Calculated properties

* Ta3C (space group R-3m): DFT-r2SCAN (remark: −3.26 eV and −2.73 eV on other faces) r²SCAN adsorption energy of Cl -2.84 eV